Br6CrK2Sn [P21/c] | r2SCAN+U+rVV10 | magnetic moment 0.40 μB per atom
AuOTi2Zr [P4/mmm] | DFT (r2SCAN) | magnetic moment 0.00 μB per atom
CdCl2-type cobalt(II) chloride | DFT-LDA (remark: in its own antiferromagnetic order) | magnetic moment 0.00 μB per atom
AgAu3Pd4 [I4/mmm] | DFT (r2SCAN) | magnetic moment 0.00 μB per atom
F2NpO4P [Pmmn] | r2SCAN+rVV10 | magnetic moment 0.25 μB per atom
AgAsO4 [C2/c] | r2SCAN+rVV10 | magnetic moment 0.00 μB per atom
CsGe9K3 [I4mm] | r2SCANh | magnetic moment 0.00 μB per atom
Co2CuFe3Ir2 [P4mm], 1 + 1 superlattice | DFT-LDA | magnetic moment 1.54 μB per atom
Ca2MoO18Sr4V5 [P4/mmm] | DFT (r2SCAN) (remark: the magnetic order is undecided) | magnetic moment 0.08 μB per atom
GaPt5Zr [P4/mmm] | DFT (r2SCAN) | magnetic moment 0.00 μB per atom
BaMg2Te3 [Immm] | DFT (r2SCAN) | magnetic moment 0.00 μB per atom
C7H7Cl2CuN7 [P-1] | r2SCAN+rVV10 | magnetic moment 0.04 μB per atom